Computed values

Compound  Space group  Method  Result
O1-nickel(IV) oxide  P-3m1  HSE06+D3  unit cell volume 30.25 Å³; number of atoms in the cell 3; volume per atom 10.08 Å³
trigonal GaIn2N3  P3m1  PET-MAD-S 1.6 (machine-learned potential)  unit-cell volume (12 atoms) 169.9 Å³; volume per atom 14.16 Å³
trigonal hafnium(IV) carbide  P-3m1  r2SCAN  cell volume V (20 atoms) 253.2 Å³
triclinic NiOF3  P-1  r²SCAN+U+rVV10  unit cell volume (20 atoms) 235.0 Å³; volume per atom 11.75 Å³
tetragonal NiV2  I4/mmm  r2SCAN  volume of the unit cell 74.38 Å³; number of atoms in the cell 6; volume per atom 12.40 Å³
tetragonal Ni2MoVZr2Hf2  I4mm  PET-OMat-S (machine-learned potential)  unit-cell volume 277.9 Å³; number of atoms in the cell 16
CaSnO2  R3m  MACE-MPA-0 (machine-learned potential)  unit cell volume (hexagonal axes) 205.9 Å³; number of formula units Z 3
trigonal Co2TaSb2  P-3m1  HSE06  unit-cell volume 104.0 Å³; number of formula units Z 1
orthorhombic monostrontium ruthenate  Pnma  PBEsol  volume of the unit cell (20 atoms) 238.4 Å³; volume per atom 11.92 Å³
rhombohedral Bi3Sn5  R3m  PET-OMAD-S (machine-learned potential)  cell volume (hexagonal axes, 24 atoms) 719.7 Å³; volume per atom 29.99 Å³
tetragonal Ir4MnCa2P3  P-4m2  r2SCAN  cell volume V (10 atoms) 162.3 Å³
LiPb  P4/mmm  PET-MAD-S 1.6 (machine-learned potential)  conventional cell volume 44.55 Å³; number of formula units Z 1